Simulation summary

Compound & Symmetry & Case & Method & Result \\
\hline
In₂AlSb₃ & I4̄m2, #119 & calculated at 600 K & r2SCAN+rVV10 & frequency below which heat is carried in 100 nm grains (50%) 43 cm-1; frequency below which heat is carried in 100 nm grains (90%) 104 cm-1 \\
Mn₂Pt₅Al & Pbam, #55 & - & r2SCAN & states at the Fermi level per eV per atom of its element (Mn 3d) 0.19; states at the Fermi level per eV per atom of its element (Pt 5d) 0.29; states at the Fermi level per eV per atom of its element (Al 3p) 0.22 \\
TlAgMnBr₄ & P2₁/m, #11 & - & r2SCAN+U+rVV10 & sizes of spin moments (with spin-orbit coupling, Mn) 4.39 μB \\
Sr₇CaIr₂O₁₂ & R32, #155 & 193Ir Mössbauer parameters & r2SCAN & isomer shift against Ir metal (Ir) -0.89 mm/s \\
β-Na₂MnP₂O₇ & - & - & r2SCAN+U & energy of formation -2.49 eV/atom \\
V₆GaSi & Amm2, #38 & - & r2SCAN & plasma frequency 2.17 eV; rms Fermi velocity 2.24 ×10⁵ m/s; resistivity times mean free path 24.9 ×10⁻¹⁶ Ω m²; lowest plasma frequency 1.59 eV; highest plasma frequency 2.81 eV; resistivity times mean free path along best axis 15.5 ×10⁻¹⁶ Ω m² \\
Fe3RhAs4 & Pm & - & r2SCAN & log moment slope with log volume 2.56; hydrostatic bulk modulus 90.7 GPa \\
NaCuHgSiSSe₃ & P1, #1 & - & r2SCAN & lowest optical phonon at the zone centre (negative if imaginary) 31.16 cm⁻¹ \\